1. antifluorite dipotassium selenide: PET-OMAD-S+D3(BJ) (machine-learned potential) unit-cell volume 414.3 Å³, number of atoms in the cell 12, volume per atom 34.53 Å³
2. Ta-Au-Ag compound Ta₆AuAg in Pm3̄, no. 200: EAM (force field) conventional cell volume (8 atoms) 150.5 Å³
3. RbNiInCl₆ (rubidium nickel indium chloride) in P312, no. 149: MACE-MPA-0 (machine-learned potential) unit cell volume (9 atoms) 278.7 Å³
4. LaSiP₃ in P2₁/c, no. 14: r²SCAN cell volume V (Z = 4) 442.8 Å³
5. GeBi₂Sb₂Te₇ in P3̄m1, no. 164: LDA volume of the conventional unit cell 373.5 Å³, number of formula units Z 1
6. cupric chromate in Cmcm, no. 63: r²SCAN+U+rVV10 volume of the conventional unit cell (24 atoms) 276.5 Å³
7. Li-Cu compound LiCu₃ in Pmm2, no. 25: PET-MAD-S 1.6 (machine-learned potential) cell volume 46.42 Å³, number of formula units Z 1
8. Sc₃TaN₄ (scandium tantalum nitride) in Pm3̄m, no. 221: r²SCAN unit-cell volume 87.68 Å³, number of formula units Z 1